Simulation summary

G₀W₀@r2SCAN, before the exciton predicts that ClNZr (space group No. 166) has a calculated E$_{g}$ (G0W0, no excitonic correction) of 2.95 eV.
PBE gives the K-Sn compound KSn (space group No. 63) a calculated E$_{gap}$ of 0.00 eV.